Q: What does PBEsol+DMFT give for Ti3RuCoCu in #139 (biaxially strained by -1.5% in the (001) plane)?
A: The γ is 22.662 mJ/(mol K²).

Task: estimate the PBEsol+DMFT result for Fe9Al2Pt in #164.
Answer: γ 327.6 mJ/(mol K²)

Task: estimate the PBEsol+DMFT result for IrRu3 in #65.
Answer: γ 10.280 mJ/(mol K²)

Task: estimate the PBEsol+DMFT result for the (0001) surface of MgNi3 in P63/mmc (8.2 Å film).
Answer: γ 54.24 mJ/(mol K²)